Simulation summary

Task: estimate the r2SCAN+rVV10 result for Cs3SnPSe7 (space group P-1).
Answer: volume 34.9 Å³/atom

Task: estimate the r2SCAN+U result for Ba3MnTi2O9 (space group P63mc) (temperature: 300 K).
Answer: frequency below which heat is carried (50%) 61 cm-1 and frequency below which heat is carried (90%) 204 cm-1